{"compound": "TiSe", "space_group": "P21/m, monoclinic", "method": "r2SCAN+rVV10", "resistivity times mean free path along worst axis [×10⁻¹⁶ Ω m²]": 83.6}
{"compound": "CaAu6Ga", "space_group": "P4/mmm, tetragonal", "method": "r²SCAN", "resistivity times mean free path along worst axis [×10⁻¹⁶ Ω m²]": 23.1}